Calculated properties

Q: What does r2SCAN give for monoclinic Cr3NbNiTa [P2/m] (remark: doubtful: the cells may be in different spin or electronic states, so their differences needn't come from the stated change)?
A: The unit cell volume is 160.7 Å³ and the number of atoms in the cell is 12.

Q: What does MACE-MPA-0 (machine-learned potential) give for monoclinic CoIr2PtSi4 [Pm]?
A: The unit cell volume (8 atoms) is 112.4 Å³.

Task: estimate the r2SCAN result for orthorhombic Nb2P2Si [Pmmn].
Answer: unit cell volume (10 atoms) 155.1 Å³

Q: What does r2SCAN+D3(BJ)-ATM give for rhombohedral Al3CuTi2 [R-3m]?
A: The unit cell volume (hexagonal axes, Z = 3) is 268.9 Å³.

Task: estimate the PBEsol result for orthorhombic SbSeZn [Pmn21].
Answer: unit cell volume (Z = 2) 135.2 Å³

Q: What does PET-OMAD-S (machine-learned potential) give for orthorhombic GeSb2Se2Te2 [Pmm2]?
A: The unit cell volume is 403.2 Å³ and the number of formula units Z is 2.

Q: What does PBEsol give for orthorhombic barium hydride [Pnma]?
A: The unit cell volume is 213.4 Å³ and the number of formula units Z is 4.

Q: What does r2SCAN give for CaSc2S4 [Pnma]?
A: The unit cell volume is 584.9 Å³ and the number of atoms in the cell is 28.

Q: What does r2SCAN give for tetragonal RuSn2 [I4/mcm]?
A: The unit cell volume (Z = 4) is 235.5 Å³ and the volume per atom is 19.63 Å³.

Q: What does r2SCAN give for MgAl2SiN4 [Pc]?
A: The unit cell volume is 167.8 Å³ and the number of formula units Z is 2.

Q: What does LDA give for monoclinic AlGa2In3P6 [Cm]?
A: The unit cell volume is 533.8 Å³, the number of atoms in the cell is 24 and the volume per atom is 22.24 Å³.

Q: What does PBEsol give for cubic O3SrV?
A: The unit cell volume is 55.57 Å³ and the number of atoms in the cell is 5.

Q: What does LDA give for rhombohedral As2BaTe4 [R-3m]?
A: The unit cell volume (hexagonal axes) is 634.3 Å³ and the number of formula units Z is 3.

Task: estimate the PBEsol0 result for cubic AlAuZr [F-43m].
Answer: unit cell volume (Z = 4) 242.1 Å³

Task: estimate the PET-MAD-S 1.6 (machine-learned potential) result for KLiHgF6 [P312].
Answer: unit cell volume 144.9 Å³ and number of atoms in the cell 9

Q: What does r2SCAN give for tetragonal BiHf2LiO6 [P4/mmm]?
A: The unit cell volume is 135.4 Å³ and the number of atoms in the cell is 10.

Task: estimate the r2SCAN+rVV10 result for trigonal NbSe2Te2W [P3m1].
Answer: unit cell volume 143.1 Å³ and number of atoms in the cell 6

Task: estimate the r2SCAN+rVV10 result for tetragonal Cl5CsSr2 [I4/mcm].
Answer: unit cell volume (32 atoms) 946.2 Å³ and volume per atom 29.57 Å³

Task: estimate the r2SCAN result for cubic CGa2Ta3 [P4132].
Answer: unit cell volume 347.3 Å³ and number of formula units Z 4

Q: What does SevenNet-0 (machine-learned potential) give for rhombohedral As4Ga5Sb [R3m]?
A: The unit cell volume (hexagonal axes, 30 atoms) is 747.0 Å³ and the volume per atom is 24.90 Å³.

Q: What does r2SCAN give for cubic O6RuSr2V [Fm-3m]?
A: The unit cell volume is 466.4 Å³ and the number of atoms in the cell is 40.

Q: What does r2SCAN+rVV10 give for monoclinic InSbTe3 [P21/m]?
A: The unit cell volume (10 atoms) is 321.8 Å³.

Q: What does PET-OMat-S (machine-learned potential) give for tetragonal Ge3V5 [I4/mcm]?
A: The unit cell volume (Z = 4) is 446.1 Å³.

Q: What does PET-OMat-S (machine-learned potential) give for CsYHgSe3 [Cmcm]?
A: The unit cell volume is 788.6 Å³, the number of formula units Z is 4 and the volume per atom is 32.86 Å³.

Task: estimate the SevenNet-l3i5 (machine-learned potential) result for monoclinic AgAl2Cu3Ga2Te8 [C2].
Answer: unit cell volume (Z = 2) 924.6 Å³ and volume per atom 28.89 Å³

Q: What does PET-MAD-S 1.6 (machine-learned potential) give for monoclinic AuCu3Sn4 [C2/m]?
A: The unit cell volume is 316.1 Å³ and the number of formula units Z is 2.

Q: What does optB88-vdW give for rock-salt gallium telluride?
A: The unit cell volume is 215.4 Å³ and the number of atoms in the cell is 8.

Task: estimate the PBEsol result for tetragonal C4Hf3Ti [I4/mmm].
Answer: unit cell volume (16 atoms) 187.1 Å³ and volume per atom 11.70 Å³

Task: estimate the r2SCAN result for tetragonal AsMg2Rb2Sb [P4mm].
Answer: unit cell volume 188.4 Å³ and number of formula units Z 1

Task: estimate the PBE result for rhombohedral Pt3SSn2Te [R3m].
Answer: unit cell volume (hexagonal axes, 21 atoms) 472.3 Å³

Task: estimate the HSE06 result for monoclinic CaO6Ru2Sr [C2/m].
Answer: unit cell volume 458.2 Å³ and number of formula units Z 4

Q: What does PBE+D3(BJ) give for trigonal C2SiSn [P3m1]?
A: The unit cell volume (8 atoms) is 106.4 Å³.